{"formula": "Ni₃FeCa₂As₄", "sg": "P4̄m2", "xc": "r²SCAN", "mean Bader atomic volume of calcium [Å^3]": 13.1, "mean Bader atomic volume of iron [Å^3]": 13.3, "mean Bader atomic volume of nickel [Å^3]": 14.0, "mean Bader atomic volume of arsenic [Å^3]": 20.9}